formula  symmetry  functional  result
orthorhombic AuHgNaS2  Pccm, orthorhombic  r2SCAN+rVV10 shifted to the HSE06 gap  n(0) 2.48; high-frequency dielectric constant 6.17; optical constant n at 589 nm 2.69; birefringence Δn at long wavelengths 0.207; Δn at 589 nm 0.273; Abbe number (νd) 8.2
cubic H8Li6Ru  Fm-3m, cubic  r2SCAN shifted to the HSE06 gap  n(0) 1.95; high-frequency dielectric constant 3.82; optical constant n at 589 nm 2.02; direct optical absorption onset E_onset at 1 μm⁻¹ 3.22 eV; theoretical absorption threshold measured from the band-gap energy 0.60 eV; direct optical absorption onset E_onset at 10 μm⁻¹ 4.67 eV